## LaAs₂P [Pm], electron carriers
HSE06 + SOC results
highest power factor over relaxation time (300 K): 5.8 ×10¹⁰ W/(m K² s)
highest power factor over relaxation time (600 K): 11 ×10¹⁰ W/(m K² s)
highest power factor over relaxation time (900 K): 22 ×10¹⁰ W/(m K² s)